When KCrF₃ (space group #140) is calculated with vdW-DF-C09, the unit-cell volume is 277.0 Å³, the number of formula units Z is 4 and the volume per atom is 13.85 Å³.

We ran r2SCAN on In₂MoO₆ (space group #121) and found that its volume of the conventional unit cell (18 atoms) is 232.8 Å³.

We ran PBEsol on Pb₂Hg₂Se₃Te (space group #6) and found that its volume of the unit cell is 248.6 Å³, its number of formula units Z is 1 and its volume per atom is 31.08 Å³.

When In4AsSb3 (space group I-42m) is calculated with PBEsol, the unit cell volume is 521.8 Å³ and the number of atoms in the cell is 16.